First-principles data

| compound | symmetry | case | functional | remark | result |
|---|---|---|---|---|---|
| TaPd3/ZnO (0001) interface | - | - | DFT (r2SCAN) | - | specific interfacial energy 0.47 J m⁻² |
| tetragonal CdZn4O5 | I-4m2 | oxygen vacancy, site 4f at 0 0.5 0.06 | DD-RSH-CAM | further charges may be stable | (2+/+) defect level above the top of the valence band 1.78 eV; (2+/+) defect level below the bottom of the conduction band 1.12 eV; (+/0) defect level above the top of the valence band 1.80 eV; (+/0) defect level below the bottom of the conduction band 1.11 eV |
| hexagonal Sr3PdGa3Ge2 | P-62m | - | DFT (r2SCAN) | - | average volume per atom 23.0 Å3/atom |
| orthorhombic TiO2 | Pbcn | - | r2SCAN shifted to the HSE06 gap | - | energy at which direct absorption first reaches 1 per micrometre 3.99 eV; calculated energy difference ΔE (absorption onset minus band gap) 0.30 eV; energy at which direct absorption first reaches 10 per micrometre 4.26 eV; linear absorption coefficient (direct transitions, 589 nm) 0.00 per μm; photovoltaic efficiency limit of a 0.5 μm film from direct optical transitions 0.1 % |
| trigonal K3(TeO3)I | P3 | - | hybrid DFT (HSE06) | - | calculated band gap 5.06 eV |
| orthorhombic Sc2CoNiAl | Imm2 | - | DFT (r2SCAN) | - | energy below which phonons contribute half of the electrical resistivity at 77 K 18 meV |
| rhombohedral CrRuF6 | R-3 | - | r2SCAN + SOC | - | orbital moment of Cr for c-axis magnetisation -0.017 Bohr magnetons; orbital moment of Ru for c-axis magnetisation 0.005 Bohr magnetons; Cr orbital moment for magnetization along the a axis -0.026 Bohr magnetons; Ru orbital moment for magnetization along the a axis 0.102 Bohr magnetons |
| hexagonal Mg3PdAl3Si2 | P-62m | - | DFT (r2SCAN) | - | 4d-projected local density of states at the Fermi level per eV per palladium atom 0.036; 3p-projected local density of states at the Fermi level per eV per aluminum atom 0.19; 3p-projected local density of states at the Fermi level per eV per silicon atom 0.33 |
| trigonal Nb3Cl8 | P-3m1 | (0001) surface, Cl-terminated, with 3 Cl beneath | r2SCAN+rVV10 | - | E_cleav 17.2 meV/Å^2; half the trace of the surface stress tensor (tensile positive) 0.0 N/m |
| rhombohedral NaLuPo2 | R-3m | +1.6% uniaxial strain along [11-20] | vdW-DF-C09 | - | calculated lowest direct bandgap 1.559 eV |
| orthorhombic Sr2VO4Cl | Pbcm | - | DFT (r2SCAN) | - | first moment of the normalized strontium partial phonon density of states 131 cm⁻¹; first moment of the normalized vanadium partial phonon density of states 430 cm⁻¹; first moment of the normalized oxygen partial phonon density of states 423 cm⁻¹; first moment of the normalized chlorine partial phonon density of states 139 cm⁻¹ |
| chalcopyrite AgAlSe2 | I-42d | - | DFT-PBEsol | - | Voigt–Reuss–Hill shear modulus 18.29 GPa; modulus of elasticity (Hill average) 49.97 GPa; second-order elastic constant C11 80.57 GPa; second-order elastic constant C12 54.72 GPa; second-order elastic constant C13 54.07 GPa; second-order elastic constant C33 73.04 GPa |
| tetragonal Ag2InBS4 | I-4 | - | hybrid DFT (HSE06) | - | calculated band gap 2.15 eV |
| I-42d ZnGeP2(110) on I-42d ZnGeAs2(110) | - | - | hybrid DFT (HSE06) | not checked against measurements | valence-band offset (ZnGeP2 minus ZnGeAs2) -0.49 eV; conduction-band offset (ZnGeP2 minus ZnGeAs2) 0.33 eV |
| CrRh4 | I4/m | +0.5% uniaxial strain along [100] | SevenNet-0 (machine-learned potential) | without LO-TO splitting | highest optical phonon frequency at Γ 201 cm⁻¹ |
| β-SrCN2 | R-3m | +5.4% shear strain between [11-20] and [0001] | DFT-PBEsol | - | calculated lowest direct bandgap 4.227 eV |